| Crystal | Space group | Method | Result |
|---|---|---|---|
| LiHBrCl | Cm | r2SCAN+rVV10 | volume of the conventional unit cell (Z = 2) 174.0 Å³; volume per atom 21.75 Å³ |
| ZrSi4C5 | R3m, no. 160 | GFN1-xTB (tight binding) | volume of the conventional unit cell (hexagonal axes) 371.4 Å³; number of atoms in the cell 30 |